{"compound": "Na3Cu(NO3)(P2O7)·3H2O", "space_group": "P21/m", "method": "DFT-r2SCAN", "distance to the convex hull [meV/atom]": 0.0, "cohesive energy E_c [eV atom⁻¹]": 4.24, "calculated density [g/cm^3]": 2.50}
{"compound": "SrCrAtO₆", "space_group": "P312", "method": "DFT-r2SCAN", "distance to the convex hull [meV/atom]": 194, "calculated density [g/cm^3]": 5.70, "ΔH_f (incl. SOC) [eV atom⁻¹]": -1.532}
{"compound": "Fr₂YbAgBr₆", "space_group": "Fm3̄m", "method": "r2SCAN+rVV10", "distance to the convex hull [meV/atom]": 0.0, "calculated density [g/cm^3]": 5.84}
{"compound": "strontium pyroborate (Sr₂B₂O₅)", "space_group": "P2₁/c", "method": "DFT-r2SCAN", "distance to the convex hull [meV/atom]": 3, "cohesive energy E_c [eV atom⁻¹]": 6.38, "calculated density [g/cm^3]": 3.74}
{"compound": "RbCuHfSe₃", "space_group": "P2₁/m", "method": "r2SCAN+rVV10", "distance to the convex hull [meV/atom]": 0.0, "cohesive energy E_c [eV atom⁻¹]": 4.59, "calculated density [g/cm^3]": 6.11, "ΔH_f (incl. SOC) [eV atom⁻¹]": -1.293}
{"compound": "C16H17NSi", "space_group": "P21/m", "method": "r2SCAN+rVV10", "distance to the convex hull [meV/atom]": 168, "cohesive energy E_c [eV atom⁻¹]": 4.99, "calculated density [g/cm^3]": 1.29}
{"compound": "Li₂PuCl₆", "space_group": "P4₂/mnm", "method": "r2SCAN+U", "distance to the convex hull [meV/atom]": 0.0, "calculated density [g/cm^3]": 3.59}
{"compound": "W2MoTe6", "space_group": "P-6m2", "method": "r2SCAN+rVV10", "distance to the convex hull [meV/atom]": 32, "cohesive energy E_c [eV atom⁻¹]": 4.35, "calculated density [g/cm^3]": 8.54, "ΔH_f (incl. SOC) [eV atom⁻¹]": -0.123}
{"compound": "C₁₅H₁₁ClLiN₃O₄", "space_group": "P1̄", "method": "r2SCAN+rVV10", "distance to the convex hull [meV/atom]": 471, "cohesive energy E_c [eV atom⁻¹]": 4.96, "calculated density [g/cm^3]": 1.63}
{"compound": "ordered Mg₀.₅Cd₀.₅S", "space_group": "I4̄2d", "method": "DFT-r2SCAN", "distance to the convex hull [meV/atom]": 16, "cohesive energy E_c [eV atom⁻¹]": 3.40, "calculated density [g/cm^3]": 3.48}
{"compound": "TlCmS₂", "space_group": "R3̄m", "method": "r2SCAN+rVV10", "distance to the convex hull [meV/atom]": 0.0, "cohesive energy E_c [eV atom⁻¹]": 4.78, "calculated density [g/cm^3]": 7.99, "net magnetic moment [μB per formula unit]": 0.00, "ΔH_f (incl. SOC) [eV atom⁻¹]": -1.562}
{"compound": "Rb₂LaSmO₄", "space_group": "P2/m", "method": "DFT-r2SCAN", "remark": "4f levels left out", "distance to the convex hull [meV/atom]": 5, "calculated density [g/cm^3]": 5.74}